Crystal, Symmetry, Functional, Remark, Result
Ba2ScCl7, "P21, #4", r2SCAN+rVV10, -, E(VB) − E(VB−1) 0.00 eV
RuBi4I2, I4/m, r2SCAN+SOC, "The undoped crystal's own electrons and holes change the coefficient by 10 μV/K or more up to 10¹⁹ per cm³ at 600 K and up to 10²⁰ at 900 K, and the second set's often at heavier doping and lower temperature too. Those values, of which some even have their sign reversed, hang on the gap, and on giving electrons and holes the same relaxation time. r2SCAN usually makes a gap too narrow. HSE06 gives these bands a gap of 0.83 eV", intrinsic electrical conductivity divided by the relaxation time at 600 K 0.035 ×10¹⁸ per Ω m s; intrinsic electrical conductivity divided by the relaxation time at 900 K 0.39 ×10¹⁸ per Ω m s